Simulation summary

Calculations on Sr3Al2Si4 (space group C2/m) with r2SCAN yield a solar absorptance of an opaque sample of 54 %, a visible light transmittance of a 10 nm film of 23 %, a spectral width of the indefinite-permittivity range of 0.00 eV and a ⟨ε<sub>2</sub>^inter⟩ (800–2500 nm) of 9.5.
With r2SCAN, we obtain for Cu<sub>3</sub>PdN (space group Pm-3m) a solar absorptance of an opaque sample of 56 %, a visible light transmittance of a 10 nm film of 22 % and a ⟨ε<sub>2</sub>^inter⟩ (800–2500 nm) of 8.2.
Calculations on Ta3Cr3C (space group Fd-3m) with r2SCAN yield a solar absorptance of an opaque sample of 39 %, a visible light transmittance of a 10 nm film of 13 % and a ⟨ε<sub>2</sub>^inter⟩ (800–2500 nm) of 58.